r2SCAN+rVV10 predicts that orthorhombic germanium selenide in No. 44 has an electron DOS effective mass of 0.60 m_0, an effective conduction band density of states (300 K) of 1.2e+19 cm⁻³, a gap to the next-higher conduction band of 1.42 eV, a mh* of 0.46 m_0, a density-of-states mass md* for holes of 1.7 m_0 and an effective density of states at the valence band edge at 300 K of 5.5e+19 cm⁻³.
r2SCAN with HSE06 band edges predicts that the O self-interstitial in monoclinic cadmium arsenate in No. 14 has a (+2/+1) thermodynamic transition level below the conduction band edge of 3.00 eV, a (+1/0) thermodynamic transition level above the valence band edge of 1.06 eV, a (+1/0) thermodynamic transition level below the conduction band edge of 2.44 eV, a (-1/-2) thermodynamic transition level above the valence band edge of 2.39 eV and a (-1/-2) thermodynamic transition level below the conduction band edge of 1.11 eV.
PBEsol predicts that orthorhombic In2Ga3As2Bi3 in No. 44 has an average volume per atom of 30.2 Å³ per atom.
r²SCAN gives monoclinic PdPt6 in No. 12 a mean bond length between the Pt site and its 12 nearest neighbours of 2.785 Å.
HSE06 gives a Ge-for-P substitution in triclinic PtSi3P2 in No. 1 (site 1a at 0.44 0.68 0.33) a (0/-1) thermodynamic transition level above the valence band edge of 0.01 eV and a (0/-1) thermodynamic transition level below the conduction band edge of 1.00 eV.
r²SCAN predicts that tetragonal TaCrIr2 in No. 139 has a maximum spin moment within an atomic sphere of 2.93 μ_B.
r2SCAN+rVV10 gives C2/m Ta2Te3(20-1) on R-3m GeSb2Te4(0001) a shortest nearest-neighbor distance across the interface of 3.48 Å and an interfacial dipole of 0.13 eV.
HSE06 predicts that orthorhombic SrCeCuSeS2 in No. 63 has a theoretical direct gap Eg^dir of 2.40 eV.